Computed values

crystal  symmetry  functional  cell volume [Å³]  number of formula units Z
NbAuAl  P63/mmc  PET-MAD-S 1.6 (machine-learned potential)  100.2  2